DFT results

Calculations on CaCuAl3 in Pnma with r²SCAN yield a ΔE_hull of 23 meV/atom, a cohesive energy per atom of 3.67 eV per atom, a DOS at E_F of 0.27 per eV per atom, a Sommerfeld parameter γ from the bare DOS at E_F of 3.20 mJ/(mol K²) and a mass per unit volume of 3.34 g/cc.
With r²SCAN, we obtain for Y6As2P3Te in C2/m a ΔE_hull of 13 meV/atom, a cohesive energy per atom of 5.41 eV per atom, a DOS at E_F of 0.17 per eV per atom, a Sommerfeld parameter γ from the bare DOS at E_F of 4.8 mJ/(mol K²), a mass per unit volume of 5.11 g/cc and an energy of formation including the spin-orbit interaction of -1.832 eV per atom.
Calculations on BaAsSe3 in Pna21 with r2SCAN+rVV10 yield a ΔE_hull of 95 meV/atom, a cohesive energy per atom of 3.68 eV per atom, a DOS at E_F of 0.23 per eV per atom, a Sommerfeld parameter γ from the bare DOS at E_F of 2.65 mJ/(mol K²) and a mass per unit volume of 5.05 g/cc.
With r2SCAN+rVV10, we obtain for NaMnUSe4 in Imma a ΔE_hull of 73 meV/atom, a cohesive energy per atom of 4.25 eV per atom, a DOS at E_F of 0.40 per eV per atom, a Sommerfeld parameter γ from the bare DOS at E_F of 6.58 mJ/(mol K²), a mass per unit volume of 5.85 g/cc and an energy of formation including the spin-orbit interaction of -1.204 eV per atom.
Calculations on Hf2Sb in I4/mmm with r²SCAN yield a ΔE_hull of 68 meV/atom, a cohesive energy per atom of 5.55 eV per atom, a DOS at E_F of 0.49 per eV per atom, a Sommerfeld parameter γ from the bare DOS at E_F of 3.48 mJ/(mol K²), a mass per unit volume of 12.23 g/cc and an energy of formation including the spin-orbit interaction of -0.459 eV per atom.
Calculations on Cu12GaGe3 in P4/mmm with r²SCAN yield a ΔE_hull of 30 meV/atom, a cohesive energy per atom of 3.82 eV per atom, a DOS at E_F of 0.27 per eV per atom, a Sommerfeld parameter γ from the bare DOS at E_F of 10.2 mJ/(mol K²) and a mass per unit volume of 8.85 g/cc.
With r2SCAN+rVV10, we obtain for BiIn4Te3 in I4/mmm a ΔE_hull of 26 meV/atom, a cohesive energy per atom of 2.89 eV per atom, a DOS at E_F of 0.35 per eV per atom, a Sommerfeld parameter γ from the bare DOS at E_F of 6.56 mJ/(mol K²), a mass per unit volume of 7.35 g/cc and an energy of formation including the spin-orbit interaction of -0.308 eV per atom.
With r2SCAN+rVV10, we obtain for HgGeSb2 in I-42d a ΔE_hull of 97 meV/atom, a cohesive energy per atom of 2.50 eV per atom, a DOS at E_F of 0.02 per eV per atom, a Sommerfeld parameter γ from the bare DOS at E_F of 0.24 mJ/(mol K²), a mass per unit volume of 6.92 g/cc and an energy of formation including the spin-orbit interaction of 0.077 eV per atom.
With r²SCAN, we obtain for Ta2V3Ga in R-3m a ΔE_hull of 41 meV/atom, a cohesive energy per atom of 5.65 eV per atom, a DOS at E_F of 0.99 per eV per atom, a Sommerfeld parameter γ from the bare DOS at E_F of 13.98 mJ/(mol K²), a mass per unit volume of 10.84 g/cc and an energy of formation including the spin-orbit interaction of -0.193 eV per atom.
Calculations on YNiCu in P-6m2 with r²SCAN yield a ΔE_hull of 38 meV/atom, a cohesive energy per atom of 4.49 eV per atom, a DOS at E_F of 0.71 per eV per atom, a Sommerfeld parameter γ from the bare DOS at E_F of 5.04 mJ/(mol K²) and a mass per unit volume of 6.65 g/cc.
Calculations on AgPbMn2Cl8 in P-1 with r2SCAN+U+rVV10 yield a ΔE_hull of 48 meV/atom, a DOS at E_F of 0.32 per eV per atom, a Sommerfeld parameter γ from the bare DOS at E_F of 9.0 mJ/(mol K²), a mass per unit volume of 4.03 g/cc and an energy of formation including the spin-orbit interaction of -1.217 eV per atom.
Calculations on La8Co4In in C2/m with r²SCAN yield a ΔE_hull of 110 meV/atom, a cohesive energy per atom of 4.12 eV per atom, a DOS at E_F of 0.64 per eV per atom, a Sommerfeld parameter γ from the bare DOS at E_F of 19.6 mJ/(mol K²) and a mass per unit volume of 6.72 g/cc.
Calculations on ThRu2SiC in Cmcm with r²SCAN yield a ΔE_hull of 0.0 meV/atom, a cohesive energy per atom of 6.84 eV per atom, a DOS at E_F of 0.37 per eV per atom, a Sommerfeld parameter γ from the bare DOS at E_F of 4.30 mJ/(mol K²), a mass per unit volume of 9.97 g/cc and an energy of formation including the spin-orbit interaction of -0.679 eV per atom.
In the lab, Ni2O3 (phase not stated) shows a density of 4.83 g/cm³. Calculations on Ni2O3 in Ia-3 with r2SCAN+U yield a ΔE_hull of 81 meV/atom, a DOS at E_F of 0.28 per eV per atom, a Sommerfeld parameter γ from the bare DOS at E_F of 3.25 mJ/(mol K²) and a mass per unit volume of 5.81 g/cc.
With r²SCAN, we obtain for Ce3Y2ThS6 in C2/m a ΔE_hull of 8 meV/atom, a cohesive energy per atom of 5.92 eV per atom, a DOS at E_F of 0.68 per eV per atom, a Sommerfeld parameter γ from the bare DOS at E_F of 19.3 mJ/(mol K²), a mass per unit volume of 6.13 g/cc and an energy of formation including the spin-orbit interaction of -2.263 eV per atom.
Calculations on BiOs2O6 in C2/c with r²SCAN yield a ΔE_hull of 0.0 meV/atom, a cohesive energy per atom of 5.14 eV per atom, a DOS at E_F of 0.31 per eV per atom, a Sommerfeld parameter γ from the bare DOS at E_F of 6.57 mJ/(mol K²), a mass per unit volume of 10.6 g/cc and an energy of formation including the spin-orbit interaction of -1.152 eV per atom.